DFT results

Q: What does GGA-PBEsol give for trigonal Mo5W3N8 in P-3m1, No. 164 (-1% [1-100] uniaxial strain)?
A: The density of electronic states g(E) within roughly 0.4 eV on either side of the Fermi level is 0.374 states/eV per atom, the strain energy is 1.881 meV atom⁻¹ and the applied uniaxial stress (σ > 0 for tension) is -5.770 GPa.

Task: estimate the LAK result for a neutral beryllium self-interstitial (Be_i) in trigonal TaYBe2Si2 in P-3m1, No. 164 (calculated in a cell of 24 atoms).
Answer: density of electronic states g(E) within roughly 0.4 eV on either side of the Fermi level 0.234 states/eV per atom